DFT results

PBEsol predicts that silicon carbide in C2/c, no. 15 has a cell volume (Z = 8) of 163.4 Å³.
SevenNet-0 (machine-learned potential) predicts that KLiNb2O6 in R3, no. 146 has a conventional cell volume (hexagonal axes) of 472.1 Å³ and a number of formula units Z of 3.